With HSE06+D3(BJ), we obtain for P2Te3 (C2/m) a volume of the unit cell (Z = 4) of 493.5 Å³.

With r²SCAN, we obtain for CuGaHg2S4 (C2) a volume of the unit cell (Z = 2) of 352.4 Å³ and a volume per atom of 22.02 Å³.

With r²SCAN, we obtain for Hf2MoTl (Cmmm) a volume of the unit cell (8 atoms) of 161.6 Å³ and a volume per atom of 20.20 Å³.

Calculations on Ca2GaGe3Pd4 (P-4m2) with r²SCAN yield a volume of the unit cell (Z = 1) of 187.1 Å³.

Calculations on FeHf2N5Zr (P1) with r²SCAN yield a volume of the unit cell (36 atoms) of 439.6 Å³.

Calculations on titanium nitride with optB86b-vdW yield a volume of the unit cell (Z = 4) of 75.82 Å³.

With r²SCAN, we obtain for HgNd (Pm-3m) a volume of the unit cell of 55.40 Å³, a number of atoms in the cell of 2 and a volume per atom of 27.70 Å³.

Calculations on MgY3 (Immm) with r²SCAN yield a volume of the unit cell of 244.1 Å³ and a number of formula units Z of 2.

With GGA-PBEsol, we obtain for AgCdO4P (Cmcm) a volume of the unit cell (Z = 4) of 346.2 Å³.

With EAM (force field), we obtain for Al4CuPt (I422) a volume of the unit cell of 194.3 Å³ and a number of atoms in the cell of 12.

With PET-OMat-S (machine-learned potential), we obtain for TaW7 (C2/m) a volume of the unit cell of 262.1 Å³ and a number of atoms in the cell of 16.

Calculations on LaCuPF (P4/nmm) with r²SCAN yield a volume of the unit cell (8 atoms) of 131.8 Å³ and a volume per atom of 16.48 Å³.